Simulation summary

When Ti2MnIr2CuAl2 (P-4m2, No. 115) is calculated with DFT-r2SCAN, the ρλ along the worst axis is 22.9 ×10⁻¹⁶ Ω m².
We ran DFT-r2SCAN on Ba3Ag3Sn (C2/m, No. 12) and found that its ρλ along the worst axis is 130 ×10⁻¹⁶ Ω m².
When YMg5Pt2 (Immm, No. 71) is calculated with DFT-r2SCAN, the ρλ along the worst axis is 17.0 ×10⁻¹⁶ Ω m².
We ran DFT-r2SCAN on Mn2Ir9Zn (P4/mmm, No. 123) and found that its ρλ along the worst axis is 10.8 ×10⁻¹⁶ Ω m².
We ran DFT-r2SCAN on Ni3Sb2Se2 (C2/m) and found that its ρλ along the worst axis is 31.4 ×10⁻¹⁶ Ω m².
We ran DFT-r2SCAN on La2Au4Zn5 (Fmmm, No. 69) and found that its ρλ along the worst axis is 34.8 ×10⁻¹⁶ Ω m².
We ran DFT-r2SCAN on Sc3Ni11Ge4 (P63/mmc) and found that its ρλ along the worst axis is 24.5 ×10⁻¹⁶ Ω m².
When C49 TiSi2 is calculated with DFT-r2SCAN, the ρλ along the worst axis is 41.5 ×10⁻¹⁶ Ω m².